r2SCAN gives La2CuSi (P21/m) a plasma frequency of 2.36 eV, a root-mean-square Fermi velocity of 2.63 ×10⁵ m/s, a ρ_0λ product of 25.0 ×10⁻¹⁶ Ω m², a lowest free-carrier plasma energy of 2.13 eV, a highest plasma frequency ω_p in any direction of 2.65 eV and a resistivity–mean free path product along the best axis of 20.0 ×10⁻¹⁶ Ω m².
r2SCAN predicts that Co3Ni2Ir4 (C2/m) has a minimum cobalt–nickel bond distance d_min of 2.52 angstrom, a minimum nickel–iridium bond distance d_min of 2.55 angstrom and a minimum cobalt–iridium bond distance d_min of 2.57 angstrom.
r2SCAN gives SrAlSi (P-6m2) a g(E_F) of 0.39 per eV per atom.
r2SCAN gives MoPtRhTa (Pmmm) an electric field gradient (EFG) V_zz at rhodium nuclei of -2.15 ×10²¹ V/m².
r2SCAN+rVV10 with HSE06 band edges predicts that a hexagonal Ru7B3(11-20)/hexagonal BeO(11-20) stack (remark: this method failed a lab check: a barrier's change between two metals on one substrate) has an E_c − E_F at the interface of 4.82 eV and an E_F − E_v at the interface of 4.77 eV.
HSE06 gives TaNb3N4O4 (P1) (remark: doubtful: it includes the strain energy of another functional's geometry) a mixing enthalpy with respect to P21/c TaNO and P21/c NbNO of 0.147 meV atom⁻¹.
DD-RSH-CAM+SOC gives O5Ta2 (Cmmm) (+3.6% biaxial strain parallel to (100), zero out-of-plane strain) a calculated band gap of 4.47 eV. In the lab, unstrained O5Ta2 (phase not stated) shows a band gap of 4.0 eV (approximate).
r2SCAN predicts that Cu3GeSSe3 (Cm) (remark: metallic, and in good metals electrons carry most of the heat) has a ratio of bulk modulus to shear modulus of 2.71, a compressional wave velocity of 4.54 km s⁻¹, a v_t of 2.26 km s⁻¹, a mean sound speed of 2.53 km s⁻¹, a Debye temperature of 277 K and a minimum lattice contribution to the thermal conductivity of 0.68 W m⁻¹ K⁻¹.
TPSS gives CuNiSb2 (P-3m1) (-1% (11-20) biaxial strain) a calculated band gap of 0.00 eV.
r2SCAN+rVV10 gives Pd(001) in contact with BaO-terminated cubic perovskite-type BaTiO3(001) (remark: the interface didn't stay intact; this method failed a lab check: a work of adhesion's change between two substrates) a work of separation W_sep of 0.92 J m⁻², a metal–substrate work of adhesion W_a (not exceeding 2σ_metal) of 0.92 J m⁻² and a contact angle θ of 124 °.
r2SCAN with HSE06 band edges gives a nitrogen monovacancy (V_N) in ordered Sc0.5Al0.5N (Pmc21) (Wyckoff 2a (0, 0.18, 0.56), at the chemical potential limit that most favors the defect) a ΔH_f (E_F = E_VBM + E_g/2) of 0.77 eV.
RPA predicts that CaO (at the r²SCAN equilibrium geometry) has a ΔE_f of -3.24 eV atom⁻¹. Experimentally, it has a formation enthalpy of -3.2911 eV/atom.
r2SCAN gives AgAuNiSn (P3m1) a ΔE_f of 0.20 eV atom⁻¹.
r2SCAN+U+rVV10 gives CoI5K2 (I4mm) a volume magnetization μ_0M of 0.073 T and a Fermi-level spin polarization of 97 %.
r2SCAN predicts that La5Au4In (P4/mmm) has a lanthanum 5d occupation number per atom of 2.2, an occupied La 5d band center relative to the Fermi level of -2.28 eV, a lanthanum 4f occupation number per atom of 0.2, an occupied La 4f band center relative to the Fermi level of -1.88 eV, a gold 5d occupation number per atom of 9.6 and an occupied Au 5d band center relative to the Fermi level of -4.86 eV.
BEEF-vdW gives AuFPbTe (P4/nmm) a compression modulus of 49 GPa.
the study of doping limits (r2SCAN+rVV10, against HSE06's band edges) predicts that AgHg2GaS4 (I-42m) has an E_CBM − E_pin for n-type doping of -0.11 eV and a p-type Fermi level limit above E_v of 0.56 eV.
r2SCAN gives AgIn4Ni7 (Imm2) a longest Ni–neighbour distance in the first coordination sphere of 3.027 angstrom.
LDA predicts that CSe2 (P42/mnm) (P = 0.5 GPa, starting from P41212) has an average volume per atom of 25.0 Å^3/atom.
r2SCAN gives AlBiIrO6 (P-31c) a shear modulus μ of 72.8 GPa, a Young's modulus E of 186 GPa, a negative ratio of transverse to axial strain of 0.28, a mass density of 7.99 g/cm^3, a bulk modulus of 133 GPa and an A^U of 0.67.
Hartree-Fock gives CaKO4RbSn (P2/m) (remark: doubtful: it includes the strain energy of another functional's geometry) a mixing enthalpy with respect to P2/m K2CaSnO4 and P2/m Rb2CaSnO4 of -13.19 meV atom⁻¹.
HSE06 gives BiEu2K2Sb (P4mm) a calculated band gap of 1.42 eV.
r2SCAN gives Sr2Pt7In12 (P-6) a g(E_F) of 0.32 per eV per atom.
rVV10 gives ordered GeTe0.5Se0.5 (P2/m) a mixing enthalpy with respect to R-3m GeTe and R-3m GeSe of 6.966 meV atom⁻¹.